Cr3GeB4 (P-6m2)
functional: r2SCAN
cell volume V (Z = 1): 74.72 Å³

TiMo3Mn2B4 (Amm2)
functional: r2SCAN
volume of the unit cell: 213.0 Å³
number of formula units Z: 2

Ge5Te7 (C2/m)
functional: PBEsol
unit cell volume: 635.4 Å³
number of formula units Z: 2

In3P2N (Imm2)
functional: PBEsol
unit cell volume: 259.4 Å³
number of formula units Z: 2

GeSiB2As4O13 (P1)
functional: HSE06
volume of the unit cell: 409.5 Å³
number of atoms in the cell: 21

Pb5C3Ge2 (P3m1)
functional: r2SCAN
unit-cell volume (10 atoms): 236.9 Å³

copper(I) oxide (Pn-3m)
functional: RPBE
conventional cell volume (Z = 2): 84.28 Å³

Ti2TaAl (P4/mmm)
functional: r2SCAN
volume of the conventional unit cell (Z = 1): 67.96 Å³